## Co2FeGa [P4/mmm, #123]
r2SCAN+SOC results
remark: other calculations of this phase find no net moment
magnetic moment: 5.13 μB/formula unit

## Zr3TiN4 [Cmmm]
DFT-r2SCAN results
magnetic moment: 0.00 μB/formula unit

## MgNi3Ge2 [P6/mmm, #191]
DFT-r2SCAN results
magnetic moment: 0.00 μB/formula unit

## La5Ni2As [P21/c]
DFT-r2SCAN results
magnetic moment: 0.00 μB/formula unit

## ScCr2Co [R3m, #160]
DFT-r2SCAN results
magnetic moment: 0.23 μB/formula unit

## Ni3Pd [I4/mmm, #139]
DFT (LDA) results
magnetic moment: 2.24 μB/formula unit

## 2H-VS2 [P63/mmc]
r2SCAN+rVV10 results
magnetic moment: 0.00 μB/formula unit

## Mo3Rh2Co [P-6m2, #187]
DFT-PBEsol results
magnetic moment: 0.38 μB/formula unit

## Pb2MgO5 [Cmcm, #63]
DFT-HSE06 results
magnetic moment: 0.00 μB/formula unit

## KBiZrS4 [P-1, #2]
r2SCAN+rVV10 results
magnetic moment: 0.00 μB/formula unit

## NbFeAs [P-62m, #189]
DFT-PBEsol results
remark: not the ground state
magnetic moment: 0.49 μB/formula unit

## Co7NiGe4 [C2/m, #12]
optB88-vdW results
remark: another spin order may be lower
magnetic moment: 2.15 μB/formula unit